DFT results

A Si_i center in ordered In0.5Ga0.5N (Pmc21, No. 26) was studied in r2SCAN (remark: with the framework broken), where its binding energy (BE) of one additional Si atom equals -4.93 eV.
Within r2SCAN, a Si_i center in MoN2 (P-6m2, No. 187) (remark: with the framework broken) is found to have a binding energy (BE) of one additional Si atom of -5.36 eV.